r2SCAN gives Pd12PtBi3 (P4/mmm) a 4d-projected electron count per Pd site in the occupied bands of 9.3, a centroid of the occupied Pd 4d PDOS (E$_F$ = 0) of -2.66 eV, a 5d-projected electron count per Pt site in the occupied bands of 9.1, a centroid of the occupied Pt 5d PDOS (E$_F$ = 0) of -2.36 eV, a 6s-projected electron count per Bi site in the occupied bands of 1.7 and a centroid of the occupied Bi 6s PDOS (E$_F$ = 0) of -11.36 eV. r²SCAN+U predicts that SrLaCrO$_4$ (I4mm, tetragonal) has a 1D u$_{rms}$(Sr) at 298 K of 0.073 Å, a 1D u$_{rms}$(La) at 298 K of 0.069 Å, a 1D u$_{rms}$(Cr) at 298 K of 0.053 Å and a 1D u$_{rms}$(O) at 298 K of 0.088 Å. r2SCAN predicts that Ce3Os4Ge13 (P42mc) has a total DOS at the Fermi energy calculated with SOC of 0.53 per eV per atom. r²SCAN with spin–orbit coupling predicts that AlCrTaO$_6$ (P4$_2$nm, tetragonal) has a magneto-crystalline anisotropy energy density K$_{MCA}$ of 0.078 MJ/m³, a magnetic anisotropy energy (MAE) of 0.044 meV per magnetic atom and a net spin magnetization of 0.26 T. r²SCAN with spin–orbit coupling predicts that C6H8F5NS (P-1) has a VB spin splitting of 0.00 meV, a k-linear spin-splitting coefficient of the valence band of 0.00 eV Å, a spin splitting Δ$_{CB}$ of 0.00 meV and a conduction-band spin-splitting constant α of 0.00 eV Å. r2SCAN predicts that Y$_7$O$_6$F$_9$ (C2, monoclinic) has an electron effective mass of 2.40 m₀. r²SCAN+rVV10 with HSE06 band edges gives Te on the Bi site in Bi$_6$TeO$_{12}$ (R$\bar{3}$, rhombohedral) a trap level E$_t$ − E$_v$ (+/-) of 2.16 eV and a trap depth E$_c$ − E$_t$ (+/-) of 1.37 eV. HSE06 gives Rb$_3$Ca$_2$MgCl$_9$ (P$\bar{3}$m1, trigonal) a calculated min. direct gap of 6.64 eV and a calculated band gap with SOC of 6.48 eV. MACE-MPA-0 (machine-learned potential) gives SrCu2O3 (Pmmn) an E$_f$ of -1.46 eV/atom. r2SCAN gives Ni$_4$PdAu (F$\bar{4}$3m, cubic) (remark: metallic, and in good metals electrons carry most of the heat) a Pugh's ductility index (B/G) of 2.60, a longitudinal speed of sound of 4.95 km/s, a sound velocity v$_T$ (shear mode) of 2.50 km/s, an average sound velocity of 2.80 km/s, a Debye characteristic temperature of 360 K and a minimum lattice contribution to the thermal conductivity of 1.0 W/m·K. Measurements on unstrained ZnS (zincblende, F-43m) find a band gap of 3.8 eV (direct). HSE06 predicts that ZnS (P3m1, trigonal) (+2% equibiaxial strain in (10$\bar{1}$0)) has a calculated band gap of 3.07 eV. Experimentally, MoCl4 (C2/m) has a formation enthalpy of -504.2 kJ/mol (monoclinic, 298 K). vdW-DF gives MoCl$_4$ (C2/m, monoclinic) an E$_f$ of -1.19 eV/atom. r2SCAN predicts that Ba$_3$CdRuO$_6$ (R$\bar{3}$c, rhombohedral) has a calculated band gap of 0.34 eV. r²SCAN+rVV10 shifted to the HSE06 gap predicts that C$_{32}$H$_{36}$FeN$_4$ (P$\bar{1}$, triclinic) has a static refractive index n(0) of 2.11, an optical dielectric constant of 4.47, a real refractive index (589 nm) of 2.65, an optical birefringence (λ → ∞) of 0.818, a birefringence at 589 nm of 1.609 and a direct absorption edge (α = 1 μm⁻¹) of 1.56 eV. r²SCAN with HSE06 band edges predicts that a missing O atom in tetragonal zircon BiVO$_4$ (in the growth regime where the defect forms most readily) (remark: further charges may be stable) has a ΔH$_f$ (E$_F$ = E$_{VBM}$ + E$_g$/2) of 0.49 eV. r2SCAN gives Sr$_2$P$_4$O$_{12}$·6H$_2$O(001) (P$\bar{1}$, triclinic) (top layer H, then O, H, H and O) an outward shift δz of outer H atoms with respect to mid-slab of -0.59 Å. r2SCAN gives Hf$_3$Pt$_3$Zn$_2$ (P6$_3$/mcm, hexagonal) a total DOS at the Fermi energy calculated with SOC of 0.55 per eV per atom and a cohesive energy with SOC of 5.48 eV/atom. r2SCAN gives Na$_2$CuIrF$_7$ (Imma, orthorhombic) a magnetic moment per atom of 0.00 Bohr magnetons per atom. r2SCAN predicts that MnNi$_5$Cu$_6$ (Immm, orthorhombic) has a magnetic moment per atom of 0.50 Bohr magnetons per atom. r2SCAN predicts that NaCu2U2S6 (P-1) has a U spin moment magnitude (with SOC) of 1.46 μ_B and a total spin moment M$_{spin}$ with spin–orbit coupling (SOC) of 2.79 μB per formula unit. PBEsol gives RhPdAs (F$\bar{4}$3m, cubic) (keeping the RhNiAs lattice) an electron-phonon mass enhancement parameter λ of 0.296 and an electron mean free path at 300 K of 17.17 nm. r2SCAN gives Lu$_5$Ge$_3$C (P6$_3$/mcm, hexagonal) a 5d-projected electron count per Lu site in the occupied bands of 2.1, a 4f-projected electron count per Lu site in the occupied bands of 14, a centroid of the occupied Lu 4f PDOS (E$_F$ = 0) of -4.62 eV, a 4s-projected electron count per Ge site in the occupied bands of 1.3, a centroid of the occupied Ge 4s PDOS (E$_F$ = 0) of -8.42 eV and a 4p-projected electron count per Ge site in the occupied bands of 3.1. r²SCAN+U predicts that BaCrWO6 (C2) has a Cr–O nearest-neighbor distance of 1.87 Å, a W–O nearest-neighbor distance of 1.88 Å and a Ba–O nearest-neighbor distance of 2.71 Å. r2SCAN predicts that YBO$_3$ (Cmcm, orthorhombic) has an electron effective mass of 0.81 m₀.